CuNi$_{3}$Zn$_{4}$(301) surface (P4/mmm), non-spin-polarized by r2SCAN meta-GGA -> E$_{surf}$ 1.62 J/m2
Al$_{3}$Mn$_{2}$Th(20$\bar{2}$1) surface (P6/mmm) by r2SCAN meta-GGA -> E$_{surf}$ 1.61 J/m2
CsSbSn(11$\bar{2}$0) surface (P6$_{3}$mc), 4.5-Å-thick slab by PET-OMat-S (machine-learned potential) -> E$_{surf}$ 0.21 J/m2
half-Heusler MgPdSb(110) surface, 19.9-Å-thick slab by SevenNet-l3i5 (machine-learned potential) -> E$_{surf}$ 0.68 J/m2
scheelite-type AsLaO$_{4}$(112) surface by r2SCAN meta-GGA -> E$_{surf}$ 0.89 J/m2
Al$_{4}$NiPt$_{3}$(10$\bar{1}$1) surface (R3), alternative slab cut, spin polarization off by r2SCAN meta-GGA -> E$_{surf}$ 1.67 J/m2
HgSe$_{2}$Zn(010) surface (Pna2$_{1}$), outermost layer Se, subsurface HgZn by r²SCAN+rVV10 -> E$_{surf}$ 0.38 J/m2
BaMg$_{7}$O$_{12}$Zn$_{4}$(02$\bar{2}$1) surface (P3m1) by r2SCAN meta-GGA (remark: perhaps lowered by a distortion) -> E$_{surf}$ 0.54 J/m2